Simulation summary

compound	symmetry	system	functional	remark	result
Ba2ErBiO6	C2/m, No. 12	Cr substitutional on Bi (Cr_Bi)	r2SCAN, against HSE06's band edges	4f levels left out	donor CTL below the CB minimum 1.96 eV; acceptor ionisation energy (E_A − E_V) 2.15 eV; depth of the deepest CTL from the closest band edge 1.70 eV
ordered Ga0.25Al0.75N	Pm, No. 6	Pt substitutional on Ga (Pt_Ga)	r2SCAN, against HSE06's band edges	-	donor CTL below the CB minimum 3.23 eV; acceptor ionisation energy (E_A − E_V) 2.91 eV; depth of the deepest CTL from the closest band edge 2.02 eV
distrontium stannate	Cmce, No. 64	Co interstitial (Co_i)	r2SCAN, against HSE06's band edges	-	donor CTL below the CB minimum 0.63 eV; depth of the deepest CTL from the closest band edge 1.42 eV
lanthanum gallium garnet	Ia-3d, No. 230	Cr substitutional on Ga (Cr_Ga)	r2SCAN, against HSE06's band edges	-	donor CTL below the CB minimum 3.00 eV; depth of the deepest CTL from the closest band edge 1.77 eV